Simulation summary

* pyrochlore Pb2Os2O7: r2SCAN average volume per atom 13.0 Å^3/atom
* Fe3Ni2 [No. 53]: PET-OMat-S (machine-learned potential) average volume per atom 11.4 Å^3/atom